First-principles data

cubic silver bismuth sulfide (AgBiS₂) (Fd-3m, #227) by r²SCAN+rVV10 → effective hole mass mh* along the direction of largest mass 0.44 m_0, separation ΔE between the top valence band and the next lower band at the hole band edge 0.00 eV, smallest vertical gap to the next band up among states near the conduction band edge 0.09 eV, closest approach in energy of the top valence band to the next lower band around the VBM 0.00 eV, m*_max (electrons and holes, all directions) 0.44 m_0
hexagonal manganese sulfide (MnS) (P6₃/mmc, #194) by r²SCAN+rVV10 → effective hole mass mh* along the direction of largest mass 0.61 m_0, separation ΔE between the top valence band and the next lower band at the hole band edge 0.00 eV, smallest vertical gap to the next band up among states near the conduction band edge 0.18 eV, closest approach in energy of the top valence band to the next lower band around the VBM 0.00 eV
orthorhombic NaCuZrSe₃ (Pnma, #62) by a calculation of effective masses (r²SCAN on HSE06's structure, without spin-orbit coupling) (remark: or more) → effective hole mass mh* along the direction of largest mass 50 m_0
cubic antimony selenoiodide (SbSeI) (F-43m, #216) by r²SCAN+rVV10 → effective hole mass mh* along the direction of largest mass 3.687 m_0, separation ΔE between the top valence band and the next lower band at the hole band edge 0.13 eV, electron DOS effective mass m*_DOS (limited) 1.59 m_0
Na3HTe (Pm-3m) by r²SCAN → effective hole mass mh* along the direction of largest mass 0.86 m_0, separation ΔE between the top valence band and the next lower band at the hole band edge 1.87 eV, smallest vertical gap to the next band up among states near the conduction band edge 0.00 eV, closest approach in energy of the top valence band to the next lower band around the VBM 0.87 eV, hole Fermi surface complexity factor 8.1
orthorhombic GaTeBr (Pnnm, #58) by r²SCAN+rVV10 → effective hole mass mh* along the direction of largest mass 3.24 m_0, separation ΔE between the top valence band and the next lower band at the hole band edge 0.12 eV, smallest vertical gap to the next band up among states near the conduction band edge 0.00 eV, closest approach in energy of the top valence band to the next lower band around the VBM 0.00 eV, electron effective mass averaged in the layer plane 0.33 m_0
trigonal Li₂CaS₂ (P-3m1, #164) by r²SCAN+rVV10 → effective hole mass mh* along the direction of largest mass 1.53 m_0, separation ΔE between the top valence band and the next lower band at the hole band edge 0.00 eV, smallest vertical gap to the next band up among states near the conduction band edge 1.08 eV, closest approach in energy of the top valence band to the next lower band around the VBM 0.00 eV
monoclinic CaLa₂O₃Te (C2/m, #12) by r²SCAN → effective hole mass mh* along the direction of largest mass 8.68 m_0, separation ΔE between the top valence band and the next lower band at the hole band edge 0.15 eV, smallest vertical gap to the next band up among states near the conduction band edge 0.45 eV, closest approach in energy of the top valence band to the next lower band around the VBM 0.02 eV, abs(Ec↑ − Ec↓) 0.00 eV, depth of the highest opposite-spin valence state below the valence band maximum 0.00 eV
LiMnSb (P4/nmm) by r²SCAN → effective hole mass mh* along the direction of largest mass 1.20 m_0, separation ΔE between the top valence band and the next lower band at the hole band edge 0.00 eV, smallest vertical gap to the next band up among states near the conduction band edge 0.00 eV, closest approach in energy of the top valence band to the next lower band around the VBM 0.00 eV
rhombohedral Ra₃SnSeS₃ (R3m, #160) by r²SCAN+rVV10 → effective hole mass mh* along the direction of largest mass 0.65 m_0, separation ΔE between the top valence band and the next lower band at the hole band edge 1.94 eV, smallest vertical gap to the next band up among states near the conduction band edge 0.00 eV, closest approach in energy of the top valence band to the next lower band around the VBM 1.78 eV